Q: What does r²SCAN+rVV10 give for a Zr (0001) (P6_3/mmc)/MgNb2O6 (100) (Pbcn) stack (remark: this method failed a lab check: work of separation)?
A: The interface separation energy is 3.50 J/m^2.

Q: What does r²SCAN+rVV10 give for a SrS (100) (Fm-3m)/LaSeF (10-10) (P6_3/mmc) stack?
A: The interface separation energy is 0.669 J/m^2, the shortest nearest-neighbor distance across the interface is 2.33 Å and the interface dipole Δ is -0.404 eV.

Q: What does r²SCAN+rVV10 give for Mg (0001) in contact with Ta2C (01−11) (anti-CdI2 type)?
A: The work of interfacial separation per unit area is 2.52 J/m^2, the work of adhesion (capped at twice the metal surface energy) is 1.33 J/m^2, the contact angle θ is 0 deg and the interface distance d_int is 2.21 Å.

Q: What does r²SCAN+rVV10 give for a Li (100) (Im-3m)/ZrMo2 (100) (Fd-3m) stack?
A: The interface separation energy is 2.27 J/m^2, the shortest nearest-neighbor distance across the interface is 2.70 Å and the CPD is -0.845 eV.

Task: estimate the r²SCAN+rVV10 result for a MgF2 (110) (P4_2/mnm)/Li2Te (110) (Fm-3m) stack.
Answer: interface separation energy 0.82 J/m^2, shortest nearest-neighbor distance across the interface 2.07 Å and interface dipole Δ -0.03 eV

Q: What does r²SCAN+rVV10 give for a NdMg2 (100) (Fd-3m)/Cu2CdSiTe4 (001) (I-42m) stack (remark: this method failed a lab check: work of separation)?
A: The interface separation energy is 2.20 J/m^2.

Q: What does r²SCAN+rVV10 give for a Bi2TeO6 (010) (Cmce)/Sr2ZnN2 (001) (I4/mmm) stack?
A: The interface separation energy is 1.56 J/m^2, the shortest nearest-neighbor distance across the interface is 2.54 Å and the interface dipole Δ is 3.90 eV.

Q: What does r²SCAN+rVV10 give for a CuS (0001) (P6_3/mmc)/Co (111) (Fm-3m) stack?
A: The interface separation energy is 3.16 J/m^2, the shortest nearest-neighbor distance across the interface is 2.16 Å and the CPD is -1.39 eV.

Q: What does r²SCAN+rVV10 give for a Bi (01-12) (R-3m)/CrB (010) (Cmcm) stack?
A: The interface separation energy is 2.56 J/m^2, the shortest nearest-neighbor distance across the interface is 2.72 Å and the CPD is -0.191 eV.

Task: estimate the r²SCAN+rVV10 result for a TiSi (001) (Pnma)/Sr3GaN3 (0001) (P6_3/m) stack (remark: this method failed a lab check: work of separation).
Answer: interface separation energy 1.88 J/m^2

Q: What does r²SCAN+rVV10 give for a Ni3N (0001) (P6_322)/SrNiF6 (11-20) (R-3m) stack (remark: this method failed a lab check: work of separation)?
A: The interface separation energy is 2.21 J/m^2.

Task: estimate the r²SCAN+rVV10 result for a La2O2Te (101) (I4/mmm)/OsAl2 (101) (I4/mmm) stack.
Answer: interface separation energy 1.83 J/m^2, shortest nearest-neighbor distance across the interface 1.77 Å and interface dipole Δ -2.85 eV

Q: What does r²SCAN+rVV10 give for a Cu3Al (100) (Pmmn)/NdZn (111) (Pm-3m) stack?
A: The interface separation energy is 2.48 J/m^2, the shortest nearest-neighbor distance across the interface is 2.45 Å and the CPD is 1.16 eV.

Task: estimate the r²SCAN+rVV10 result for a SnSe (010) (Cmcm)/Na3P (0001) (P6_3/mmc) stack, fit 2.
Answer: interface separation energy 0.565 J/m^2, shortest nearest-neighbor distance across the interface 2.63 Å and interface dipole Δ 1.65 eV

Task: estimate the r²SCAN+rVV10 result for an In (110) (I4/mmm)/ZrRu (100) (Pm-3m) stack, fit 4.
Answer: interface separation energy 3.65 J/m^2, shortest nearest-neighbor distance across the interface 2.84 Å and CPD -0.215 eV

Q: What does r²SCAN+rVV10 give for an InP (111)A (F-43m)/Na3As (0001) (P6_3/mmc) stack, fit 2?
A: The interface separation energy is 0.983 J/m^2, the shortest nearest-neighbor distance across the interface is 2.67 Å and the interface dipole Δ is 2.22 eV.